Calculated properties

[r2SCAN with spin–orbit coupling] As4 Cs1 F13 [I-4, no. 82], conduction-band electrons: maximum power factor per unit relaxation time (PF/τ) at 300 K = 8.5 ×10¹⁰ W/(m K² s), maximum power factor per unit relaxation time (PF/τ) at 600 K = 12 ×10¹⁰ W/(m K² s), maximum power factor per unit relaxation time (PF/τ) at 900 K = 11 ×10¹⁰ W/(m K² s)
[r2SCAN with spin–orbit coupling] AgSbS [Pnma], holes (remark: The undoped crystal's own electrons and holes change the coefficient by 10 μV/K or more up to 10¹⁸ per cm³ at 300 K, up to 10¹⁹ at 600 K and up to 10²⁰ at 900 K, and the second set's often at heavier doping and lower temperature too. Those values, of which some even have their sign reversed, hang on the gap, and on giving electrons and holes the same relaxation time. r2SCAN usually makes a gap too narrow): maximum power factor per unit relaxation time (PF/τ) at 300 K = 7.1 ×10¹⁰ W/(m K² s), maximum power factor per unit relaxation time (PF/τ) at 600 K = 21 ×10¹⁰ W/(m K² s), maximum power factor per unit relaxation time (PF/τ) at 900 K = 37 ×10¹⁰ W/(m K² s)
[r2SCAN with spin–orbit coupling] hydrohalite (NaCl·2H2O), conduction-band electrons: maximum power factor per unit relaxation time (PF/τ) at 300 K = 2.9 ×10¹⁰ W/(m K² s), maximum power factor per unit relaxation time (PF/τ) at 600 K = 8.0 ×10¹⁰ W/(m K² s), maximum power factor per unit relaxation time (PF/τ) at 900 K = 15 ×10¹⁰ W/(m K² s)
[r2SCAN with spin–orbit coupling] distorted perovskite CaHfS3, hole transport: maximum power factor per unit relaxation time (PF/τ) at 300 K = 8.1 ×10¹⁰ W/(m K² s), maximum power factor per unit relaxation time (PF/τ) at 600 K = 21 ×10¹⁰ W/(m K² s), maximum power factor per unit relaxation time (PF/τ) at 900 K = 34 ×10¹⁰ W/(m K² s)
[r2SCAN with spin–orbit coupling] O4 Pt1 Sn1 [I41md, no. 109], conduction-band electrons (remark: The undoped crystal's own electrons and holes change the coefficient by 10 μV/K or more up to 10¹⁸ per cm³ at 900 K, and the second set's often at heavier doping and lower temperature too. Those values hang on the gap, and on giving electrons and holes the same relaxation time. r2SCAN usually makes a gap too narrow. HSE06 gives these bands a gap of 2.63 eV): maximum power factor divided by relaxation time at 300 K with a Seebeck coefficient magnitude of at least 100 μV/K = 5.7 ×10¹⁰ W/(m K² s)
[r2SCAN with spin–orbit coupling] Hf2 Pd1 Ru1 Sb2 [I-42d, no. 122], conduction-band electrons (remark: The undoped crystal's own electrons and holes change the coefficient by 10 μV/K or more up to 10¹⁹ per cm³ at 900 K, and the second set's often at heavier doping and lower temperature too. Those values hang on the gap, and on giving electrons and holes the same relaxation time. HSE06 gives these bands a gap of 1.12 eV): maximum power factor per unit relaxation time (PF/τ) at 300 K = 6.8 ×10¹⁰ W/(m K² s), maximum power factor per unit relaxation time (PF/τ) at 600 K = 19 ×10¹⁰ W/(m K² s), maximum power factor per unit relaxation time (PF/τ) at 900 K = 33 ×10¹⁰ W/(m K² s)
[HSE06 with spin–orbit coupling] SrMg(SO4)2 [R-3], electrons: maximum power factor divided by relaxation time at 900 K with a Seebeck coefficient magnitude of at least 100 μV/K = 15 ×10¹⁰ W/(m K² s)
[r2SCAN with spin–orbit coupling] Pd1 S3 Sn1 [C2/m, no. 12], hole transport (remark: The undoped crystal's own electrons and holes change the coefficient by 10 μV/K or more up to 10¹⁸ per cm³ at 900 K, and the second set's often at heavier doping and lower temperature too. Those values hang on the gap, and on giving electrons and holes the same relaxation time. r2SCAN usually makes a gap too narrow. HSE06 gives these bands a gap of 1.97 eV): maximum power factor per unit relaxation time (PF/τ) at 300 K = 4.7 ×10¹⁰ W/(m K² s), maximum power factor per unit relaxation time (PF/τ) at 600 K = 11 ×10¹⁰ W/(m K² s), maximum power factor per unit relaxation time (PF/τ) at 900 K = 18 ×10¹⁰ W/(m K² s)
[HSE06 with spin–orbit coupling] O3 Se1 Sr1 [P21/m, no. 11], hole transport: maximum power factor per unit relaxation time (PF/τ) at 300 K = 15 ×10¹⁰ W/(m K² s), maximum power factor per unit relaxation time (PF/τ) at 600 K = 28 ×10¹⁰ W/(m K² s), maximum power factor per unit relaxation time (PF/τ) at 900 K = 36 ×10¹⁰ W/(m K² s)
[r2SCAN with spin–orbit coupling] MgMoO4 [I41/amd], electrons: maximum power factor divided by relaxation time at 300 K with a Seebeck coefficient magnitude of at least 100 μV/K = 6.8 ×10¹⁰ W/(m K² s)
[HSE06 with spin–orbit coupling] Cu2 O4 W1 [P-1, no. 2], conduction-band electrons (remark: The electrons are so heavy that they may hop rather than move in bands, which the calculation assumes): maximum power factor per unit relaxation time (PF/τ) at 300 K = 7.0 ×10¹⁰ W/(m K² s), maximum power factor per unit relaxation time (PF/τ) at 600 K = 9.9 ×10¹⁰ W/(m K² s), maximum power factor per unit relaxation time (PF/τ) at 900 K = 11 ×10¹⁰ W/(m K² s)
[HSE06 with spin–orbit coupling] Ag2 Ge1 Hg1 S2 Te2 [Fmm2, no. 42], conduction-band electrons: maximum power factor per unit relaxation time (PF/τ) at 300 K = 2.3 ×10¹⁰ W/(m K² s), maximum power factor per unit relaxation time (PF/τ) at 600 K = 9.5 ×10¹⁰ W/(m K² s), maximum power factor per unit relaxation time (PF/τ) at 900 K = 20 ×10¹⁰ W/(m K² s)
[r2SCAN with spin–orbit coupling] Ca1 S4 Sr3 [Cmmm, no. 65], conduction-band electrons: maximum power factor per unit relaxation time (PF/τ) at 300 K = 11 ×10¹⁰ W/(m K² s), maximum power factor per unit relaxation time (PF/τ) at 600 K = 29 ×10¹⁰ W/(m K² s), maximum power factor per unit relaxation time (PF/τ) at 900 K = 55 ×10¹⁰ W/(m K² s)
[r2SCAN with spin–orbit coupling] K1 Li6 O6 Ta1 [R-3m, no. 166], hole transport: maximum power factor divided by relaxation time at 300 K with a Seebeck coefficient magnitude of at least 100 μV/K = 6.3 ×10¹⁰ W/(m K² s)
[r2SCAN with spin–orbit coupling] O14 Tl3 V5 [P31m, no. 157], hole transport: maximum power factor per unit relaxation time (PF/τ) at 300 K = 17 ×10¹⁰ W/(m K² s), maximum power factor per unit relaxation time (PF/τ) at 600 K = 24 ×10¹⁰ W/(m K² s), maximum power factor per unit relaxation time (PF/τ) at 900 K = 27 ×10¹⁰ W/(m K² s)
[HSE06 with spin–orbit coupling] Ca2 I1 N1 [P63/mmc, no. 194], hole transport: maximum power factor per unit relaxation time (PF/τ) at 900 K = 24 ×10¹⁰ W/(m K² s)
[r2SCAN with spin–orbit coupling] Rb2LiPO4 [Cmc21], holes (remark: The holes are so heavy that they may hop rather than move in bands, which the calculation assumes): maximum power factor per unit relaxation time (PF/τ) at 300 K = 12 ×10¹⁰ W/(m K² s), maximum power factor per unit relaxation time (PF/τ) at 600 K = 15 ×10¹⁰ W/(m K² s), maximum power factor per unit relaxation time (PF/τ) at 900 K = 14 ×10¹⁰ W/(m K² s)